When trigonal yttrium copper sulfide YCuS2 in P3m1 is calculated with PBEsol, the conventional cell volume (Z = 1) is 78.07 Å³.
When alpha-cristobalite SiO2 in P41212 is calculated with SevenNet-0 (machine-learned potential), the conventional cell volume is 184.4 Å³ and the number of atoms in the cell is 12.
We ran rVV10 on monoclinic Zn6Te5S in Cm and found that its conventional cell volume is 665.3 Å³ and its number of formula units Z is 2.
We ran PBEsol on rhombohedral Pd3IrGeSi3 in R3 and found that its conventional cell volume (hexagonal axes) is 336.8 Å³, its number of formula units Z is 3 and its volume per atom is 14.04 Å³.